Simulation summary

According to r2SCAN+rVV10, Mg4ZnS5 (space group R-3m) has a net magnetic moment of 0.00 μB per formula unit.
According to PBE, TiAlSb2 (space group P-4m2) (remark: another spin order may be lower) has a total spin moment per formula unit of 0.97 μB.
At the PBEsol level, Sc2Mn2NiRh3 (space group #69) (remark: another spin order may be lower) shows a magnetic moment of 8.9 μB per formula unit.
According to r2SCAN, Zr26SnO54 (space group R-3m) has a net moment per formula unit of 0.00 μB.
At the r2SCAN level, HfCoPt2 (space group I4/mmm) shows a total magnetic moment per formula unit of 1.71 μB.
At the r2SCAN level, Li7Sb3S11 (space group #1) shows a total spin moment of 0.00 μB per formula unit.
At the r2SCAN+U level, LaMn2AuTe2O12 (space group #15) shows a magnetic moment per formula unit of 0.00 μB.
According to PBEsol, Ca3InN (space group #221) has a net moment per formula unit of 0.00 μB.
According to r2SCAN, SrPdIn2 (space group Cmcm) has a net moment of 0.00 μB/formula unit.
At the SCAN level, Tl2CrMnCl6 (space group #123) (remark: another spin order may be lower) shows a net magnetic moment of 9.0 μB/formula unit.
According to r2SCAN, Rb3AuSiF6 (space group #127) has a net magnetic moment of 0.00 μB per formula unit.
According to r2SCAN, Ca2TiGeO6 (space group #14) has a magnetic moment of 0.00 μB/formula unit.
At the PBE level, ZrV2 (space group P63/mmc) shows a net moment of 0.00 μB/formula unit.
According to PBEsol, FePt2Ni (space group #123) has a magnetic moment of 4.69 μB/formula unit.
According to HSE06, CaFe2O4-type BaDy2S4 (remark: 4f moments left out) has a total magnetic moment per formula unit of 0.00 μB.
At the r2SCAN level, La2Ti3O9 (space group #140) shows a magnetic moment of 0.00 μB/formula unit.
According to r2SCAN, Sc5Au4Tl (space group #123) has a magnetic moment of 0.00 μB/formula unit.
At the r2SCAN level, YTi4N5 (space group #194) shows a net magnetic moment of 0.00 μB/formula unit.
According to r2SCAN+rVV10, LiIn3P2S2 (space group #115) has a net magnetic moment of 0.00 μB per formula unit.
At the r2SCAN level, Zr3B2C2 (space group #166) shows a total spin moment of 0.00 μB/formula unit.
At the r2SCAN level, Y2NiSi3 (space group #20) shows a total magnetic moment of 0.00 μB per formula unit.
At the optB86b-vdW level, LaY2O3(OH)Se (space group #166) shows a M_tot per f.u. of 0.00 μ_B.
According to r2SCAN, Na3BiS4 (space group I-43m) has a net moment of 0.00 μB/formula unit.
At the r2SCAN+U level, Pu2Cl2F3 (space group #12) shows a net magnetic moment of 0.00 μB per formula unit.